When GdGa3O6 (space group Cm) is calculated with MACE-MPA-0 (machine-learned potential), the conventional cell volume (Z = 2) is 251.5 Å³. When VW7 (space group Im-3m) is calculated with r2SCAN+rVV10, the conventional cell volume (16 atoms) is 247.7 Å³. We ran PBE on PtPdSn8 (space group C222) and found that its conventional cell volume (20 atoms) is 498.1 Å³ and its volume per atom is 24.90 Å³. We ran PET-MAD-S 1.6 (machine-learned potential) on MgCd3O4 (space group Cm) and found that its conventional cell volume is 240.6 Å³, its number of formula units Z is 2 and its volume per atom is 15.04 Å³. When LaCuSe2 (space group No. 14) is calculated with r2SCAN, the conventional cell volume is 373.8 Å³ and the number of formula units Z is 4. We ran LDA on ScHI2 (space group No. 160) and found that its conventional cell volume (hexagonal axes, Z = 3) is 263.7 Å³. We ran PBE on Sc2AuSi2 (space group No. 139) and found that its conventional cell volume is 208.0 Å³ and its number of atoms in the cell is 10. When NaLaHf2O6 (space group No. 123) is calculated with SevenNet-l3i5 (machine-learned potential), the conventional cell volume (10 atoms) is 138.3 Å³ and the volume per atom is 13.83 Å³. When KCuSe (space group No. 63) is calculated with SevenNet-l3i5 (machine-learned potential), the conventional cell volume is 410.4 Å³ and the number of formula units Z is 4. We ran PBEsol on Ta3Au2 (space group I4/mmm) (remark: doubtful: it relaxed to a cell whose proportions differ from the given one's by over 8%) and found that its conventional cell volume (Z = 2) is 172.3 Å³. When Ti2MoWCN (space group No. 44) is calculated with rSCAN, the conventional cell volume is 150.2 Å³ and the number of atoms in the cell is 12. We ran r2SCANh on ordered PbZr0.5Ti0.5O3 (space group No. 160) and found that its conventional cell volume (hexagonal axes) is 402.6 Å³ and its number of atoms in the cell is 30. When YCuNiB2C (space group No. 119) is calculated with N12, the conventional cell volume is 130.2 Å³ and the number of formula units Z is 2. When TiO (space group Pm-3m) is calculated with r2SCAN+rVV10, the conventional cell volume is 66.42 Å³ and the number of atoms in the cell is 6. We ran GAM on W2Ru2Cu3Ni (space group No. 69) and found that its conventional cell volume (Z = 4) is 427.1 Å³ and its volume per atom is 13.35 Å³. We ran PBEsol on Ta3VPt4 (space group No. 42) and found that its conventional cell volume is 495.0 Å³ and its number of atoms in the cell is 32. When 2H-vanadium ditelluride is calculated with HSE06+D3(BJ), the conventional cell volume is 140.8 Å³, the number of formula units Z is 2 and the volume per atom is 23.46 Å³. We ran r2SCAN on Nb3B2H3 (space group Pmmn) and found that its conventional cell volume (Z = 2) is 143.8 Å³. When La2Pd5Si2 (space group No. 123) is calculated with r2SCAN, the conventional cell volume is 166.5 Å³, the number of formula units Z is 1 and the volume per atom is 18.50 Å³. We ran r2SCAN on Ba7Sr6Hg(O2)14 (space group P-1) and found that its conventional cell volume is 662.3 Å³ and its number of atoms in the cell is 42. We ran r2SCAN+rVV10 on CeSe2S (space group No. 11) and found that its conventional cell volume (8 atoms) is 209.2 Å³. We ran PBE+U on CoMnO3 (space group No. 148) and found that its conventional cell volume (hexagonal axes, Z = 6) is 303.9 Å³. We ran r2SCAN+rVV10 on Nb2Co3Sn (space group No. 194) and found that its conventional cell volume is 167.7 Å³ and its number of formula units Z is 2. When AlNbO4 (aluminum niobate) (space group No. 13) is calculated with PBEsol, the conventional cell volume (Z = 2) is 120.2 Å³ and the volume per atom is 10.02 Å³. When Rb2TlPb3F9 (space group P31m) is calculated with r2SCAN, the conventional cell volume (15 atoms) is 293.0 Å³ and the volume per atom is 19.53 Å³. When Ba2MnAlN3 (space group P21) is calculated with r2SCAN, the conventional cell volume is 258.9 Å³ and the number of formula units Z is 2. When CaZnO2 (space group No. 59) is calculated with PET-OMAD-S (machine-learned potential), the conventional cell volume (8 atoms) is 92.08 Å³. We ran PBEsol on K4LiCuAsBi (space group No. 8) and found that its conventional cell volume is 503.2 Å³ and its number of formula units Z is 2. We ran PBE on rock-salt indium nitride (space group No. 225) and found that its conventional cell volume (8 atoms) is 106.1 Å³ and its volume per atom is 13.26 Å³. We ran r2SCAN on V4Fe5Al (space group No. 123) (remark: doubtful: the cells may be in different spin or electronic states, so their differences needn't come from the stated change) and found that its conventional cell volume is 120.9 Å³ and its number of atoms in the cell is 10. We ran PBEsol on SnHfS2Se2 (space group No. 5) and found that its conventional cell volume (12 atoms) is 325.6 Å³. We ran PBEsol on MgHgZnTe3 (space group Imm2) and found that its conventional cell volume is 381.8 Å³ and its number of atoms in the cell is 12.